Computed values

According to PET-OMAD-S (machine-learned potential), BaPdCuGa (R3m) has a V/N of 22.7 Å3/atom.
At the r2SCAN+rVV10 level, RbTlSe$_{3}$ (Cmc2$_{1}$) shows a V/N of 31.0 Å3/atom.
At the DFT-r2SCAN level, LaPd$_{6}$Al (P4/mmm) shows a V/N of 16.6 Å3/atom.
At the PBE0 level, Ba2Hf3O8 (C2/m) shows a V/N of 16.4 Å3/atom.
At the DFT-HSE06 level, TaNb2P3 (I41md) shows a V/N of 15.6 Å3/atom.
At the DFT-r2SCAN level, CaAsP (C2) shows a V/N of 22.9 Å3/atom.
According to DFT-HSE06, ordered Ga$_{0.2}$Al$_{0.8}$As (I$\bar{4}$m2) has a V/N of 22.9 Å3/atom.
According to r2SCAN-L, MgPt2In (I4/mmm) (+1.5% biaxial strain in the (001) plane) has a V/N of 17.0 Å3/atom.
At the DFT (LDA) level, InGa$_{2}$P$_{3}$ (I$\bar{4}$m2) (external pressure of 8 GPa) shows a V/N of 19.9 Å3/atom.
According to DFT-r2SCAN, Y$_{2}$TiAl (P4/nmm) has a V/N of 25.8 Å3/atom.
At the r2SCAN+rVV10 level, K2LaSmSe4 (P2/m) shows a V/N of 30.7 Å3/atom.
At the DFT-r2SCAN level, VRhPt6 (P4/mmm) shows a V/N of 14.8 Å3/atom.